DFT results

We ran r2SCAN+U on trigonal Cs1 O8 V2 W1 in P-3m1 and found that its intensity reflection coefficient at 450 nm is 12 %, its intensity reflection coefficient at 550 nm is 8 %, its intensity reflection coefficient at 633 nm is 6 % and its intensity reflection coefficient at 650 nm is 6 %. We ran r2SCAN on tetragonal Cu1 Pd1 Si2 Sr1 in I-4m2 and found that its intensity reflection coefficient at 450 nm is 28 %, its intensity reflection coefficient at 550 nm is 48 %, its intensity reflection coefficient at 633 nm is 59 % and its intensity reflection coefficient at 650 nm is 60 %. When Sr4NiSb3O12 in Im-3m is calculated with r2SCAN+U, the intensity reflection coefficient at 450 nm is 7 %, the intensity reflection coefficient at 550 nm is 7 %, the intensity reflection coefficient at 633 nm is 8 % and the intensity reflection coefficient at 650 nm is 8 %. We ran r2SCAN on La2EuSi2 in P4/mbm and found that its intensity reflection coefficient at 450 nm is 45 %, its intensity reflection coefficient at 550 nm is 46 %, its intensity reflection coefficient at 633 nm is 50 % and its intensity reflection coefficient at 650 nm is 50 %. When LaRuSn2 in P21/m is calculated with r2SCAN, the intensity reflection coefficient at 450 nm is 42 %, the intensity reflection coefficient at 550 nm is 47 %, the intensity reflection coefficient at 633 nm is 45 % and the intensity reflection coefficient at 650 nm is 44 %. We ran r2SCAN on cubic Ag1 Hf1 Ni4 in F-43m and found that its intensity reflection coefficient at 450 nm is 48 %, its intensity reflection coefficient at 550 nm is 60 %, its intensity reflection coefficient at 633 nm is 69 % and its intensity reflection coefficient at 650 nm is 68 %. When HfAu4Ga in Cmmm is calculated with r2SCAN, the intensity reflection coefficient at 450 nm is 54 %, the intensity reflection coefficient at 550 nm is 52 %, the intensity reflection coefficient at 633 nm is 49 % and the intensity reflection coefficient at 650 nm is 49 %. We ran r2SCAN on Mg4Pd2Zn in P4/mmm and found that its intensity reflection coefficient at 450 nm is 74 %, its intensity reflection coefficient at 550 nm is 77 %, its intensity reflection coefficient at 633 nm is 80 % and its intensity reflection coefficient at 650 nm is 81 %.